{"compound": "D022 VNi₃", "method": "rVV10", "V spin moment [Bohr magnetons]": 0.00, "Ni spin moment [Bohr magnetons]": 0.00}